Simulation summary

At the r²SCAN level, Mg₃₁ZnO₃₂ in Pm3̄m shows a specific heat (300 K) of 0.908 J g⁻¹ K⁻¹.